Simulation summary

| Crystal | Symmetry | Functional | Result | experiment |
|---|---|---|---|---|
| NaLi2Bi | Fm-3m | WC | calculated smallest direct gap 0.573 eV | - |
| hexagonal CdTe | - | PBEsol | energy of formation -0.4 eV per atom | CdTe (zincblende, F-43m): formation enthalpy = -22.1 kcal/mol |